According to r²SCAN, rhombohedral KW6Te8 (#148) has a unit-cell volume (hexagonal axes) of 1200 Å³ and a number of atoms in the cell of 45.

At the LAK level, AuSe (C2/m) shows a unit-cell volume of 218.7 Å³, a number of atoms in the cell of 8 and a volume per atom of 27.34 Å³.

According to r²SCAN, orthorhombic AuAg4Al (#65) has a unit-cell volume (Z = 2) of 202.5 Å³.

At the r²SCAN level, Ca2CuGe3 (P6/mmm) shows a unit-cell volume (12 atoms) of 257.3 Å³.

According to r²SCAN, orthorhombic EuMgPd (#62) has a unit-cell volume (Z = 4) of 280.9 Å³.

At the vdW-DF-cx level, orthorhombic LiLa4AuO8 (#65) shows a unit-cell volume (Z = 2) of 387.9 Å³.

According to DFT-LDA, cubic VFe2Be (#225) has a unit-cell volume of 155.8 Å³ and a number of formula units Z of 4.

At the r2SCAN+D3(BJ) level, orthorhombic Ag2GeO3 (#19) shows a unit-cell volume of 338.4 Å³, a number of formula units Z of 4 and a volume per atom of 14.10 Å³.

According to r²SCAN, Ni3IrPt4 (I4/mmm) has a unit-cell volume (Z = 2) of 216.5 Å³ and a volume per atom of 13.53 Å³.

At the DFT-LDA level, trigonal K6O2S (#162) shows a unit-cell volume of 252.7 Å³ and a number of formula units Z of 1.

At the SevenNet-0 (machine-learned potential) level, Ta4C3O (Pm-3m) shows a unit-cell volume of 89.78 Å³, a number of formula units Z of 1 and a volume per atom of 11.22 Å³.

According to DFT-LDA, Mn2PtNi (Pmmm) (remark: doubtful) has a unit-cell volume of 45.60 Å³ and a number of atoms in the cell of 4.

According to r2SCAN+rVV10, Mg2Si (Fm-3m) has a unit-cell volume (Z = 4) of 252.3 Å³ and a volume per atom of 21.02 Å³.

According to vdW-DF2, L12 TiNi3 has a unit-cell volume of 50.18 Å³ and a number of formula units Z of 1.

According to r2SCAN+rVV10, La6AsTe3S2 (C2/m) has a unit-cell volume of 721.4 Å³ and a number of formula units Z of 2.

At the optB86b-vdW level, triclinic Ru11BrClO47 (#1) shows a unit-cell volume of 954.0 Å³, a number of atoms in the cell of 60 and a volume per atom of 15.90 Å³.